| Compound | Space group | Method | V(300 K) from first-order QHA with HSE06 [Å^3/atom] | Fraction of the positive expansion contribution compensated by NTE modes (mode Grüneisen parameter γi < 0) at 300 K, calculated with HSE06 [%] |
|---|---|---|---|---|
| PON | I41/a | first-order quasi-harmonic phonons in HSE06 (with r²SCAN's k-mesh correction) | 16.54 | 24 |
| Ti2GeC MAX phase | P63/mmc | first-order quasi-harmonic phonons in HSE06 (with r²SCAN's k-mesh correction) | 13.24 | 0.00 |